Simulation summary

Task: estimate the DFT-r2SCAN result for Zn7P10 (Fdd2).
Answer: cell volume (136 atoms) 2445 Å³ and volume per atom 17.98 Å³

Task: estimate the DFT (LDA) result for TaPd2Au (I4/mmm).
Answer: cell volume (Z = 2) 121.2 Å³ and volume per atom 15.16 Å³

Task: estimate the r²SCAN+U result for CuO3Ti (#9).
Answer: cell volume 205.4 Å³ and number of formula units Z 4

Q: What does DFT-PBEsol give for CuDyOSe (#129)?
A: The cell volume (Z = 2) is 127.6 Å³ and the volume per atom is 15.95 Å³.

Q: What does DFT-PBEsol give for GeO4Zr (#65)?
A: The cell volume (Z = 2) is 133.6 Å³.

Task: estimate the DFT-r2SCAN result for GeIr (#194).
Answer: cell volume (4 atoms) 64.80 Å³ and volume per atom 16.20 Å³

Task: estimate the DFT-r2SCAN result for La3NiPd2 (#11).
Answer: cell volume 296.2 Å³, number of atoms in the cell 12 and volume per atom 24.68 Å³

Task: estimate the DFT-PBEsol result for CsCl-type HgMn (remark: not the ground state).
Answer: cell volume 34.18 Å³ and number of formula units Z 1

Task: estimate the r²SCAN+rVV10 result for TaNbMoMn (Imm2).
Answer: cell volume (8 atoms) 122.7 Å³ and volume per atom 15.34 Å³

Q: What does DFT (LDA) give for Ca2P (#166)?
A: The cell volume (hexagonal axes) is 288.9 Å³ and the number of formula units Z is 3.

Q: What does PET-OMat-S (machine-learned potential) give for BCo2 (#140)?
A: The cell volume (Z = 4) is 103.9 Å³ and the volume per atom is 8.658 Å³.

Q: What does DFT-PBEsol give for HfTi3Ta4Cr4 (P2/m)?
A: The cell volume is 183.9 Å³ and the number of formula units Z is 1.

Task: estimate the r²SCAN+U result for K2Co2O5 (C2/m).
Answer: cell volume 590.8 Å³, number of atoms in the cell 36 and volume per atom 16.41 Å³

Q: What does OFR2 give for AuTi3 (#123)?
A: The cell volume (Z = 1) is 66.78 Å³.

Task: estimate the PET-OMat-S (machine-learned potential) result for Mn7Si (#225).
Answer: cell volume (Z = 4) 371.8 Å³

Q: What does r²SCAN+D3(BJ) give for Al2MgO6Si (#148)?
A: The cell volume (hexagonal axes) is 264.4 Å³, the number of formula units Z is 3 and the volume per atom is 8.812 Å³.

Task: estimate the r²SCAN+U result for Fe3O15Rh7 (#193).
Answer: cell volume (50 atoms) 557.0 Å³ and volume per atom 11.14 Å³

Task: estimate the DFT-r2SCAN result for AgRa2Te4Tl (#121).
Answer: cell volume 572.8 Å³ and number of atoms in the cell 16

Q: What does DFT-r2SCAN give for BaO6SbTa (#188)?
A: The cell volume is 284.0 Å³, the number of formula units Z is 2 and the volume per atom is 15.78 Å³.

Q: What does PET-OMAD-S (machine-learned potential) give for C2SiZr (#156)?
A: The cell volume is 105.7 Å³ and the number of formula units Z is 2.

Task: estimate the DFT-r2SCAN result for Co6NiGe2Si2 (P3m1).
Answer: cell volume (11 atoms) 127.4 Å³

Q: What does DFT-HSE06 give for As2KPt2 (#139)?
A: The cell volume is 236.0 Å³ and the number of atoms in the cell is 10.

Task: estimate the PET-OMAD-S (machine-learned potential) result for S4SrY2 (#10).
Answer: cell volume (7 atoms) 183.1 Å³ and volume per atom 26.16 Å³

Q: What does DFT-r2SCAN give for OS3Zn4 (#215)?
A: The cell volume (8 atoms) is 138.8 Å³ and the volume per atom is 17.35 Å³.

Q: What does r²SCAN+rVV10 give for WSi2O7 (C2)?
A: The cell volume is 2248 Å³ and the number of formula units Z is 16.

Q: What does r²SCAN+rVV10 give for Rb2AgFeCl6 (I4/m)?
A: The cell volume (Z = 2) is 509.0 Å³ and the volume per atom is 25.45 Å³.

Q: What does r²SCAN+U give for Na3Ni2O5 (#11)?
A: The cell volume is 411.2 Å³ and the number of formula units Z is 4.

Task: estimate the DFT-r2SCAN result for Li5TlS4 (P-4m2).
Answer: cell volume (20 atoms) 376.0 Å³ and volume per atom 18.80 Å³

Task: estimate the DFT-PBEsol result for MgS3Zn2 (#156).
Answer: cell volume (12 atoms) 243.6 Å³ and volume per atom 20.30 Å³

Q: What does DFT (LDA) give for CdPbSSe3Sn2 (#8)?
A: The cell volume is 398.3 Å³, the number of formula units Z is 2 and the volume per atom is 24.89 Å³.

Q: What does DFT-r2SCAN give for TiW2Si6 (I4/mmm)?
A: The cell volume (18 atoms) is 244.4 Å³.

Task: estimate the PET-MAD-S 1.6 (machine-learned potential) result for PbCd3Se4 (R3m).
Answer: cell volume (hexagonal axes) 748.3 Å³ and number of formula units Z 3